Calculated properties

rev-vdW-DF2 predicts that ZnRe2O8 (P-3m1) has a unit cell volume of 178.9 Å³ and a number of atoms in the cell of 11.

rev-vdW-DF2 gives PbS (P6_3mc) a unit cell volume (Z = 2) of 108.1 Å³.